Calculated properties

Compound	Space group	Case	Theory	Result	experiment
tetragonal Sr$_{2}$ZnN$_{2}$	I4/mmm	-	GW (G0W0 from PBE)	theoretical electronic band gap 1.70 eV	-
H4P2O3	P1	-	r2SCAN+D4	atomic volume 12.0 A^3/atom	-
alpha-PbO2-type tin dioxide	-	-	r2SCAN+rVV10	E$_{form}$ -1.94 eV per atom	SnO2 (tetragonal, P42/mnm): formation enthalpy -580.7 kJ/mol, or -2.006 eV/atom (298 K)
LiSrPo3	C2221	-	r2SCAN+rVV10	atomic volume 32.9 A^3/atom	-
rhombohedral NaDySe$_{2}$	R$\bar{3}$m	-	r2SCAN+rVV10	atomic volume 25.0 A^3/atom	-
hexagonal Sc$_{3}$Hf$_{3}$FeGa$_{2}$	P$\bar{6}$2m	-	GGA-PBE	magnetic moment per atom 0.00 Bohr magnetons per atom	-
orthorhombic lithium metatitanate	Imm2	temperature: 300	r2SCAN meta-GGA	κ$_{L}$ along the highest-κ direction at room temperature (r2SCAN, BTE) 13.50 W/m·K; isotropic average of the lattice thermal conductivity tensor at room temperature without isotopic disorder (phonon Boltzmann equation, r2SCAN meta-GGA) 9.79 W/m·K; four-phonon contribution to the total scattering rate of heat-carrying phonons at room temperature (BTE, r2SCAN) 13 %; r2SCAN BTE mean free path Λ$_{50}$ at 50% thermal conductivity accumulation at room temperature 19.5 nm	-
trigonal Zr$_{3}$Se$_{2}$Br$_{6}$	P$\bar{3}$m1	spin-unpolarized	r2SCAN+rVV10	ρ 4.95 g/cm3; crystal binding energy relative to isolated atoms 4.50 eV per atom; DOS at the Fermi level 0.489 per eV per atom	-